DFT results

Compound & Space group & Method & Shortest nearest-neighbor distance [Å] \\
\hline
monoclinic TiAl (titanium aluminide) & C2/m & GGA-PBEsol & 2.733 \\